Calculated properties

Compound; Space group; Case; Method; Result
orthorhombic AlMg4; Immm, orthorhombic; -; SevenNet-l3i5 (machine-learned potential); min. optical phonon freq. at Γ (imag. as negative) 80.53 cm-1
tetragonal Mo4W5; I4/mmm, tetragonal; external pressure of 5 GPa; MACE-MPA-0 (machine-learned potential); cell volume per atom 16 A^3/atom
rhombohedral MoUCa2O6; R3, rhombohedral; -; r2SCAN+U; "magnitude of the U spin magnetic moment with spin-orbit coupling 0.92 Bohr magnetons; magnitude of the Mo spin magnetic moment with spin-orbit coupling 1.73 Bohr magnetons; total spin magnetic moment with spin-orbit coupling 3.94 μB per formula unit"
monoclinic Pd8MnV2; C2/m, monoclinic; -; r2SCAN; "closest V–Pd contact distance 2.64 Å; closest Mn–Pd contact distance 2.70 Å"
triclinic Y7H2O7F5; P-1, triclinic; -; an estimate of Ce³⁺'s light (r2SCAN+U ΔSCF and a learned potential's force constants, scaled to measurement); estimated Ce³⁺ 5d→4f emission energy 2.41 eV
monoclinic Sc3S4; C2/m, monoclinic; -1.5% equibiaxial strain in (010); PBEsol; "DOS within ~0.2 eV of E_F 0.274 states/eV per atom; strain energy per atom 4.565 meV atom⁻¹; mean in-plane stress (negative in compression) -2.444 GPa"
orthorhombic PdCoCuO4; Imma, orthorhombic; -; r2SCAN+U; "Co NQCC (absolute value) 17.3 MHz; maximum cobalt nuclear quadrupole resonance (NQR) frequency 3.69 MHz"
tetragonal SnVSc; P4/nmm, tetragonal; -; r2SCAN; electronic density of states N(E_F) with SO coupling 0.84 per eV per atom
rhombohedral AgLaO3; R-3c, rhombohedral; -; SevenNet-l3i5 (machine-learned potential); min. optical phonon freq. at Γ (imag. as negative) -68.44 cm-1
monoclinic CuSr5; Cm, monoclinic; -; r2SCAN; "plasma frequency 1.60 eV; Fermi velocity v_F (rms) 2.86 ×10⁵ m/s; product of resistivity and mean free path 63.3 ×10⁻¹⁶ Ω m²; lowest free-carrier plasma energy 1.28 eV; maximum plasma frequency 1.82 eV; resistivity × MFP along the best axis 50.4 ×10⁻¹⁶ Ω m²"
pyroxmangite (MnSiO3); -; (01-1)-oriented surface; r2SCAN+U; E_vac − E_VBM 5.8 eV
orthorhombic RuTiAs; Ima2, orthorhombic; -; r2SCAN; "log-log slope of magnetic moment versus volume 2.42; K 201 GPa"